Crystal  Symmetry  Method  Result
SnSi6  P21/m  DFT (r2SCAN)  cell volume 1521 Å³; number of atoms in the cell 70
Ti3S5Se  R3  HSE06+D3(BJ)  cell volume (hexagonal axes) 494.4 Å³; number of formula units Z 3; volume per atom 18.31 Å³